| formula | method | result |
|---|---|---|
| cubic Cs₂PbCl₆(110)/tetragonal AgLaOS(102) | r2SCAN+rVV10 with HSE06 band edges | valence band step from AgLaOS to Cs₂PbCl₆ -1.76 eV; conduction band step from AgLaOS to Cs₂PbCl₆ -1.73 eV |
| tetragonal Ba₂ZrO₄(001)/cubic SrS(100) | r2SCAN+rVV10 with HSE06 band edges | valence band step from SrS to Ba₂ZrO₄ -1.36 eV; conduction band step from SrS to Ba₂ZrO₄ -0.165 eV |